Simulation summary

According to r²SCAN+rVV10 with HSE06 band edges, Fm-3m YN(100) on Cmcm SnSe(010) has a valence band offset (film relative to the substrate) of -0.14 eV and a conduction band offset (film relative to the substrate) of 0.44 eV.
According to r²SCAN, Os3As2 (P-3m1) (+1.5% shear strain between [0001] and [11-20]) has a softest optical mode frequency at q = 0 (negative if unstable) of 78.80 cm^-1.
According to r²SCAN+rVV10, C$_{18}$H$_{18}$SiSn (P-1, triclinic) has a V/N of 10.7 Å3/atom.
At the GAM level, Ag$_{3}$GeY (P4mm, tetragonal) shows an electronic DOS in a window of about ±0.2 eV centered on the Fermi energy of 0.549 states/eV per atom.
According to r²SCAN, potassium ozonide (KO$_{3}$) (I4/mcm, tetragonal) has an elastic stiffness C11 of 43.1 GPa, an elastic stiffness C12 of 14.6 GPa, an elastic stiffness C13 of 12.3 GPa, an elastic stiffness C33 of 36.8 GPa, an elastic stiffness C44 of 8.5 GPa and an elastic stiffness C66 of 10.8 GPa.
According to r²SCAN+rVV10, amorphous B27N27H24Si22 at 2.616 g/cm³ (remark: a learned potential made the glass; the glass is under strong stress) has an average BEC of B of 0.67 e, an average BEC of H of -0.30 e, an average BEC of N of -2.57 e and an average BEC of Si of 2.60 e.
According to r²SCAN+U, O$_{22}$Sn$_{5}$W$_{8}$ (P6$_{3}$/m, hexagonal) has a V/N of 13.8 Å3/atom.
According to optPBE-vdW, InCu5 (Pm) has an electronic DOS in a window of about ±0.4 eV centered on the Fermi energy of 0.307 states/eV per atom.
At the MACE-MPA-0 (machine-learned potential) level, TiNbPd4 (C2/m) (on the lattice of TiVPd4) shows a G$_{Hill}$ of 73.68 GPa, a Hill Young's modulus E$_{H}$ of 198.7 GPa, a Poisson's ratio ν$_{H}$ in the Hill approximation of 0.348, a speed of sound (longitudinal, polycrystalline) of 5.506 km/s, an aggregate shear-wave velocity V$_{S}$ of 2.657 km/s and a θ$_{D}$ from elastic constants of 360.4 K.
According to r²SCAN, ZrAl$_{3}$ on a Ge(100) substrate has an interfacial energy γ of 1.04 J m⁻².
According to r²SCAN, amorphous Ge42S33Se25 (remark: a learned potential made the glass) has a low-frequency dielectric constant of 13.879.
At the r²SCAN level, Cm$_{3}$ReN$_{6}$ (Cmc2$_{1}$, orthorhombic) shows a Re–N nearest-neighbor distance of 1.81 Å and a Cm–N nearest-neighbor distance of 2.24 Å.